{"formula": "lanthanum copper oxytelluride", "sg": "P4/nmm", "xc": "MS0", "cell volume [Å³]": 161.1, "number of atoms in the cell": 8}
{"formula": "Hf2MoTl", "sg": "Fm-3m", "xc": "r2SCAN meta-GGA", "cell volume (Z = 4) [Å³]": 318.6, "volume per atom [Å³]": 19.91}
{"formula": "Ga2PAs", "sg": "P3m1", "xc": "DFT-LDA", "conventional cell volume [Å³]": 83.67, "number of atoms in the cell": 4}
{"formula": "P2Ru2S", "sg": "Pnma", "xc": "r2SCAN+rVV10", "unit cell volume (20 atoms) [Å³]": 290.4, "volume per atom [Å³]": 14.52}
{"formula": "aluminium antimonide", "xc": "DFT-LDA", "unit-cell volume (Z = 4) [Å³]": 227.7}
{"formula": "Ga2PTi6", "sg": "P-62m", "xc": "DFT (PBEsol)", "unit cell volume (Z = 1) [Å³]": 139.7}
{"formula": "HfO8Si2Sn", "sg": "Fmm2", "xc": "DFT (PBEsol)", "unit cell volume (48 atoms) [Å³]": 1115}
{"formula": "α-silver orthovanadate", "xc": "revTPSS", "volume of the conventional unit cell (Z = 4) [Å³]": 453.1}
{"formula": "NiRuSi2", "sg": "P21", "xc": "DFT (PBE)", "cell volume V [Å³]": 99.13, "number of atoms in the cell": 8}
{"formula": "La3RuGe3", "sg": "C2/m", "xc": "r2SCAN meta-GGA", "conventional cell volume (28 atoms) [Å³]": 691.6, "volume per atom [Å³]": 24.70}
{"formula": "Pd2Se", "sg": "Pnma", "xc": "r2SCAN+rVV10", "unit cell volume (24 atoms) [Å³]": 392.6}
{"formula": "LiSO3F", "sg": "C2/m", "xc": "rVV10", "volume of the unit cell [Å³]": 303.7, "number of atoms in the cell": 24}